First-principles data

PdFe₅ (P-3m1, no. 164); r2SCAN+SOC; total spin moment per formula unit: 14.29 μB
Sm2MnTiO6 (P21/c); r2SCAN+U+rVV10 (remark: 4f moments left out); total spin moment per formula unit: 0.00 μB
MgTlI₃ (Pm-3m, no. 221); DFT-r2SCAN; total spin moment per formula unit: 0.00 μB
MnRu (P4/mmm, no. 123); DFT-HSE06 (remark: doubtful: it relaxed to a cell whose proportions differ from the given one's by over 8%; another spin order may be lower); total spin moment per formula unit: 1.38 μB